Calculated properties

Within r2SCAN, MnSiY (P4/nmm) is found to have a field gradient Vzz (Y) of 0.66 ×10²¹ V/m², a field gradient's asymmetry (Y) of 0.00, a field gradient Vzz (Mn) of 0.26 ×10²¹ V/m², a field gradient's asymmetry (Mn) of 0.00, a quadrupole coupling size (Mn) of 2.08 MHz and a highest NQR line (Mn) of 0.623 MHz.